First-principles data

| compound | symmetry | theory | result |
|---|---|---|---|
| ordered Zr0.5Ti0.5TaGe | Cmcm, no. 63 | SOGGA11 | cell volume (24 atoms) 445.9 Å³ |
| Cu3PdO4 | P2/c, no. 13 | DFT (r2SCAN) | cell volume (16 atoms) 178.7 Å³; volume per atom 11.17 Å³ |
| Cu3NbS3Se | R3m, no. 160 | PET-MAD-S 1.6 (machine-learned potential) | cell volume (hexagonal axes) 509.7 Å³; number of atoms in the cell 24; volume per atom 21.24 Å³ |
| KNi2GeP | P21/m, no. 11 | DFT (r2SCAN) | cell volume (10 atoms) 200.5 Å³ |
| HfGeO4 | P-421m | r2SCAN+rVV10 | cell volume 130.1 Å³; number of formula units Z 2; volume per atom 10.84 Å³ |
| HfFeCoIn | F-43m, no. 216 | DFT (r2SCAN) | cell volume 235.2 Å³; number of atoms in the cell 16; volume per atom 14.70 Å³ |
| Ag3Al5 | Cmm2, no. 35 | PET-MAD-S 1.6 (machine-learned potential) | cell volume (16 atoms) 261.4 Å³ |
| LuSiO | R-3m, no. 166 | DFT (PBEsol) | cell volume (hexagonal axes) 287.6 Å³; number of atoms in the cell 18 |